Calculated properties

Crystal & Symmetry & System & Method & Remark & Result \\
\hline
IrPt on amorphous HfSiO4 & - & - & r²SCAN with HSE06 band edges & a learned potential made the glass; doubtful & p-type Schottky barrier height 3.44 eV \\
Tl$_2$SnF$_4$ & P2$_1$/m & - & r²SCAN & - & E$_f$ -2.09 eV/atom \\
magnesium silicon phosphide (MgSiP$_2$) & Pna2$_1$ & - & r²SCAN shifted to the HSE06 gap & - & a-axis refractive index at 589 nm 3.02; RI at 589 nm (along b) 2.97; c-axis refractive index at 589 nm 3.02 \\
HfZrN & P3m1 & - & r²SCAN & metallic, and in good metals electrons carry most of the heat & electronic thermal conductivity LσT at 300 K (Wiedemann–Franz) 13 W m-1 K-1; B/G 1.97; speed of sound (longitudinal) 5.27 km/s; S-wave velocity V$_S$ 2.90 km/s; Debye velocity 3.23 km/s; Debye temperature θ$_D$ 383 K; glass limit of κ$_{lat}$ 0.97 W m-1 K-1 \\
Sc9Te2 & Cmc21 & (021) surface, ending in 2 Sc over 2 Sc & r²SCAN & - & work function 3.23 eV \\
PbCuAsO$_4$ & P$\bar{1}$ & - & r²SCAN & - & position of the strongest infrared absorption band 780 1/cm; highest infrared intensity among the vibrational modes 745 km/mol; infrared intensity sum 3914 km/mol; highest polar LO phonon frequency 867 1/cm \\
CsEr$_2$Cu$_3$S$_5$ & Cmcm & - & r²SCAN & 4f levels left out & energy above the convex hull 0.0 meV/atom; ρ$_{calc}$ 5.95 g/cm3 \\
Sb$_3$AsS$_6$ & Pmc2$_1$ & - & an independent-particle absorption spectrum (r²SCAN+rVV10, shifted to HSE06's gap) & - & maximum theoretical power conversion efficiency (PCE) of a solar absorber layer 30 nm thick 11.7 %; calculated optical absorption edge minus bandgap 0.19 eV; birefringence (λ = 589 nm) 1.234; refractive index at 589 nm 3.99 \\
Y$_4$SiAsTe$_2$ & P2/m & - & r²SCAN+rVV10 & - & density of states at the Fermi level with spin-orbit coupling 0.27 per eV per atom \\
VMo & Imma & - & r²SCAN & - & reflection dip wavelength λ$_{dip}$ 400 nm; reflectance at the local minimum of the reflection spectrum 54 % \\
PdH2S4O14 & P21/c & - & HSE & - & calculated E$_g$ 3.43 eV \\
CaPS$_3$ & R$\bar{3}$ & sheet, 4 layers thick & r²SCAN+D3(BJ) & - & cleaving energy 0.26 J m⁻² \\
EuAu$_5$Ga & I$\bar{4}$m2 & - & r²SCAN & - & magnetisation μ$_{0M}$ 0.59 T; spin polarization of the density of states at the Fermi level 25 % \\
film of Al(111) (Fm$\bar{3}$m) on ZrSi$_2$(021) (Cmcm) & - & - & r²SCAN+rVV10 & - & interfacial work of separation 2.01 J m⁻²; minimum interfacial distance 2.42 Å; Φ(Al) − Φ(ZrSi$_2$) -0.801 eV \\
TlIn$_2$PaCl$_8$ & P2/m & - & r²SCAN+rVV10 & - & E$_f$ -1.59 eV/atom \\
LaRu$_2$B$_2$ & Fddd & - & r²SCAN & - & intrinsic resistivity at 300 K 56.8 uOhm cm \\
BiSc$_4$N$_3$ & P6$_3$/mmc & - & r²SCAN & - & G-modulus 88.4 GPa; Young's modulus 220 GPa; Poisson coefficient 0.24; ρ$_{calc}$ 6.21 g/cm3; bulk modulus under hydrostatic loading 142 GPa; universal anisotropy 0.11 \\
Li$_5$V$_7$O$_{12}$ & P1 & - & r²SCAN+U & - & total magnetic moment per atom 0.00 μ_B/atom \\
Sc$_2$SiSe & I4$_1$/amd & - & r²SCAN+rVV10 & - & G-modulus 55 GPa; Young's modulus 135 GPa \\
Ca2Al7 & R-3m & - & r²SCAN & - & ρ$_{calc}$ 2.46 g/cm3; energy relative to competing phases 23 meV/atom; cohesive energy (E$_{coh}$) 3.48 eV/atom; total density of states (TDOS) at E$_F$ 0.40 per eV per atom \\
sursassite Mn$_2$Al$_3$Si$_3$O$_{11}$(OH)$_3$ & - & - & r²SCAN & in its own antiferromagnetic order & total magnetic moment per atom 0.00 μ_B/atom \\
SrGeRuO6 & P-31c & - & HSE & - & electronic part of the relative permittivity (ε$_{el}$) 4.84; refractive index 2.20; optical birefringence 0.505; electronic zero-frequency reflectivity R(0) 0.141; electronic part of the polarisability (α$_{el}$) 16.0 Å³ per formula unit \\
NdTl & Pm$\bar{3}$m & - & r²SCAN & - & EPC constant λ 0.28; Σλ_ν/λ for the three lowest phonon branches (ν = 1–3) 69 %; superconducting T$_c$ without 4f moments 0.00 K; superconducting transition temperature from an anisotropic calculation without 4f moments 0.00 K; electronic specific heat coefficient γ including electron-phonon enhancement 4.0 mJ/(K² mol of formula units); DOS at E$_F$ summed over both spin channels 0.67 per eV per atom \\
CdBe$_3$Se$_4$ & Pna2$_1$ & - & HSE & - & calculated E$_g$ 3.70 eV \\
TiV$_2$Ir & P4$_2$/mmc & - & r²SCAN & - & V/N 14.1 Å3/atom \\
TiFe$_4$Al$_8$ & I4/mmm & - & r²SCAN & - & elastic stiffness constant C$_{11}$ 289 GPa; elastic stiffness constant C$_{12}$ 44.4 GPa; elastic stiffness constant C$_{13}$ 41.6 GPa; elastic stiffness constant C$_{33}$ 296 GPa; elastic stiffness constant C$_{44}$ 68.4 GPa; elastic stiffness constant C$_{66}$ 82.4 GPa \\
CaGe4O4 & I41/amd & - & BEEF-vdW & doubtful: it relaxed to a cell whose proportions differ from the given one's by over 8% & mean density of states in a window of roughly ±0.4 eV centred on E$_F$ 0.434 states/eV per atom \\
CrNi$_5$ & Cmmm & - & r²SCAN & - & unscreened Drude plasma frequency ħω_p 4.08 eV; minimum Drude plasma frequency over polarization directions 3.61 eV; lowest plasmon excitation energy 11.85 eV; −ε′/ε″ (633 nm) 0.44; solar absorptance of an opaque sample 31 %; visible light transmittance of a 10 nm film 17 % \\
MnFePo2 & Pccm & - & r²SCAN+rVV10 & - & largest atomic magnetic moment 4.05 Bohr magnetons; magnetisation μ$_{0M}$ 0.00 T; energy change from FM to the most stable non-FM ordering -229 meV per magnetic atom \\
monoclinic hafnium oxide & P2$_1$/c & S substituting for O adjacent to Ca substituting for Hf & HSE & - & charge-state transition level (+2/0) referenced to the VBM 1.95 eV; charge-state transition level (+2/0) under the CBM 3.74 eV; charge-state transition level (0/-2) referenced to the VBM 2.72 eV; charge-state transition level (0/-2) under the CBM 2.97 eV \\
V$_3$W$_5$ & Im$\bar{3}$m & - & vdW-DF2 & - & mean density of states in a window of roughly ±0.2 eV centred on E$_F$ 0.607 states/eV per atom \\
melt-quenched amorphous As$_{50}$Te$_{30}$Sn$_{15}$Sb$_5$ & - & - & r²SCAN+rVV10 & a learned potential made the glass; this method failed its lab check; its conductivities tend to be low & κ$_{AF}$ at 300 K 0.164 W m-1 K-1; thermal diffusivity coefficient at 300 K 0.122 mm²/s \\